DFT results

When orthorhombic Sn2Co3CuS8 (Imm2) (at 600 kelvin) is calculated with r2SCAN (remark: metallic, and in good metals electrons carry most of the heat; the lattice part leaves out scattering by electrons, so may be too high), the κL ∥ a (within one 100 nm grain) is 2.1 W/(m·K), the lattice thermal conductivity along the b axis within a single 100 nm grain is 2.2 W/(m·K) and the lattice thermal conductivity κL of an individual 100 nm crystallite along the c axis is 2.0 W/(m·K).
We ran r2SCAN+rVV10 on rhombohedral CuK2RbCs2Sb2 (R-3m) and found that its bulk modulus B0 is 18 GPa.
When tetragonal Bi2RhCa (P4/nmm) is calculated with r2SCAN+rVV10, the ratio of absorption cross-section to particle volume for a small sphere suspended in water at wavelengths of 400 to 700 nm is 24 μm²/μm³ and the ratio of absorption cross-section to particle volume for a small sphere suspended in water at wavelengths of 700 to 1350 nm is 4.7 μm²/μm³.
When Fm-3m Pt(111) on Fddd Ag2SO4(001) is calculated with r2SCAN+rVV10 with HSE06 band edges (remark: this method failed a lab check: a barrier's change between two metals on one substrate), the electron injection barrier is 1.78 eV and the hole injection barrier is 1.38 eV.
We ran r2SCAN on monoclinic PtLa2Ge2 (C2/m) and found that its real part of the dielectric function at 633 nm is 5.5 and its absorptive part ε2 of the complex permittivity for 633 nm light is 17.
We ran r2SCAN on the oxygen self-interstitial (O_i) in amorphous O-Hf-Si-N (18.2 at.% Hf, 18.2 at.% Si and 18.2 at.% N, balance O) (average over sites, Fermi level at the valence band maximum, referenced to the O2 molecule) (remark: the same calculation in HSE06 failed its lab check in oxides; a learned potential made the glass) and found that its defect formation energy E_f in the +1 charge state is -1.15 eV, its defect formation energy E_f in the 0 charge state is -0.93 eV, its defect formation energy E_f in the -1 charge state is 0.17 eV and its defect formation energy E_f in the -2 charge state is 0.86 eV.
We ran HSE06+D3 on rhombohedral AuSiP (R3m) and found that its V/N is 19 Å^3/atom.
When rhombohedral In2Ag4CaBa (R-3m) is calculated with r2SCAN, the ε″ (interband, 3 eV) is 5.2 and the ε″ (interband, 5 eV) is 4.2.